Computed values

1. Fe3CoPdNi [Amm2]: GGA-PBEsol cell volume (12 atoms) 139.5 Å³
2. Ti2Se9 [P-1]: r2SCAN+rVV10 cell volume 565.0 Å³, number of atoms in the cell 22
3. Sc5YN6 [P2/m]: HSE06 hybrid DFT cell volume 142.2 Å³, number of formula units Z 1
4. PbSe [P63/mmc]: GGA-PBE cell volume (Z = 2) 148.0 Å³
5. SnIn2GeO6 [R3]: SevenNet-l3i5 (machine-learned potential) cell volume (hexagonal axes, 30 atoms) 397.6 Å³
6. γ-PdCl2: r2SCAN+rVV10 cell volume (Z = 2) 130.0 Å³
7. Mg2LiAlSe4 [Cm]: r2SCAN meta-GGA cell volume (16 atoms) 396.6 Å³
8. Be4TeO3 [P-43m]: r2SCAN meta-GGA cell volume (8 atoms) 83.15 Å³
9. Nb2As [I4/mmm]: MS-B86bl cell volume 204.6 Å³, number of atoms in the cell 12, volume per atom 17.05 Å³
10. Ca2NiZn3Ge4 [P-4m2]: r2SCAN meta-GGA cell volume 183.2 Å³, number of atoms in the cell 10, volume per atom 18.32 Å³
11. olivine-type LiMnAsO4: PET-OMat-S (machine-learned potential) (remark: not the ground state) cell volume 338.6 Å³, number of atoms in the cell 28, volume per atom 12.09 Å³
12. In4Ga2Sb3As3 [P3m1]: PET-OMAD-S (machine-learned potential) cell volume (12 atoms) 353.7 Å³
13. Pb4GeSn3 [P2]: r2SCAN meta-GGA cell volume 294.7 Å³, number of formula units Z 1
14. anatase-type ZrO2 [I41/amd]: PET-OMat-S (machine-learned potential) cell volume 175.1 Å³, number of formula units Z 4
15. Ti3TlH3 [Pm-3n]: r2SCAN meta-GGA cell volume (Z = 2) 157.8 Å³
16. CaGeN [C2/m]: r2SCAN meta-GGA cell volume 206.9 Å³, number of atoms in the cell 12
17. t-HfO2: SevenNet-0 (machine-learned potential) cell volume (6 atoms) 67.67 Å³
18. NiBr2 [P42/mnm]: vdW-DF-C09 (remark: doubtful) cell volume (Z = 2) 122.6 Å³, volume per atom 20.43 Å³
19. 2H-WS2 [P63/mmc]: r2SCAN+rVV10+SOC cell volume (6 atoms) 108.6 Å³, volume per atom 18.11 Å³
20. BaAlGeH [P3m1]: SevenNet-0 (machine-learned potential) cell volume (4 atoms) 88.41 Å³
21. ordered CaSe0.75Te0.25 [Cm]: MACE-MPA-0+D3(BJ) (machine-learned potential) cell volume (16 atoms) 595.3 Å³
22. zinc-blende InAs [F-43m]: r2SCAN+rVV10 cell volume (8 atoms) 225.0 Å³
23. ordered CaS0.25Se0.75 [Cmmm]: PET-OMAD-S (machine-learned potential) cell volume (16 atoms) 391.8 Å³
24. YFeC2 [Cc]: PET-OMat-S (machine-learned potential) cell volume (Z = 4) 194.7 Å³
25. Bi2Ti2O7 [P41212]: r2SCAN+rVV10 cell volume (44 atoms) 560.1 Å³
26. TiV6O8F6 [C2/m]: r2SCAN meta-GGA cell volume 522.1 Å³, number of formula units Z 2
27. Cs4HgZnP2 [R-3m]: HSE06 hybrid DFT cell volume (hexagonal axes) 950.2 Å³, number of atoms in the cell 24
28. Ti2Ta18Hg3Cd [P4mm]: r2SCAN meta-GGA cell volume (24 atoms) 441.6 Å³, volume per atom 18.40 Å³
29. CsSnBiBr6 [P312]: SCAN cell volume 391.3 Å³, number of formula units Z 1
30. BePo [P63mc]: r2SCAN meta-GGA cell volume (Z = 2) 101.2 Å³
31. ScReC2 [R-3m]: r2SCAN meta-GGA cell volume (hexagonal axes) 130.0 Å³, number of formula units Z 3
32. Ca2RuNbO6 [I4/m]: GGA-PBE cell volume (20 atoms) 242.2 Å³